Calculated properties

Calculations on orthorhombic Sc2S3 (space group Fddd) with r2SCAN yield a frequency of the most intense IR-active phonon of 243 1/cm, an IR intensity of the most intense mode of 855 km/mol, a total intensity of the IR-active modes of 4181 km/mol and a highest polar longitudinal optical phonon frequency of 400 1/cm. With PBE0-1/3, we obtain for Mg2SnPbS2Se2 (space group Cm) (+2% uniaxial strain along [001]) a theoretical VBM–CBM gap of 2.52 eV. Calculations on Nb3Sb (space group Pm-3n) with HSE06 yield a theoretical VBM–CBM gap of 0.00 eV. Measurements on it find a band gap of 0 eV (A15, a metal, no gap). Calculations on TiTaN (space group P4/mmm) with r2SCAN yield a titanium 3d density of states at the Fermi energy per eV per titanium atom of 0.51, a tantalum 5d density of states at the Fermi energy per eV per tantalum atom of 0.31 and a nitrogen 2p density of states at the Fermi energy per eV per nitrogen atom of 0.058.